r²SCAN predicts that tetragonal AcNb₂O₇Rb in P4/mmm has a volume of 15.6 Å³ per atom.

HSE gives Mg5S4Se in R3m a volume of 23.4 Å³ per atom.

rVV10 predicts that triclinic SeTe₂ in P1 (+0.5% isotropic strain within the (001) plane) has a volume of 32.7 Å³ per atom.

r²SCAN predicts that monoclinic Bi₂Ni in C2/m (under uniaxial strain of +0.8% in the [001] direction) has a volume of 24.2 Å³ per atom.

r²SCAN predicts that triclinic HgIn₃₁O₄₈ in P1̄ has a volume of 13.2 Å³ per atom.

r2SCAN+SOC gives cubic AgAlScZn in F4̄3m a volume of 16.9 Å³ per atom.

SCAN+rVV10 predicts that cubic CrF₆Pb in Fm3̄m has a volume of 19.1 Å³ per atom.

r²SCAN gives tetragonal As₄Cd₂GeSn in I4̄2m a volume of 26.8 Å³ per atom.

r²SCAN gives Sr2MgIr2Ga in Ibam a volume of 23.0 Å³ per atom.

r2SCAN+rVV10 predicts that cubic AuSbTe in P2₁3 has a volume of 26.5 Å³ per atom.

r2SCAN+rVV10 gives trigonal F₂O₆P₂Zr in P3̄m1 a volume of 13.4 Å³ per atom.

r2SCAN+rVV10 predicts that monoclinic Ba₆I₂Se₃ in C2/m has a volume of 41.6 Å³ per atom.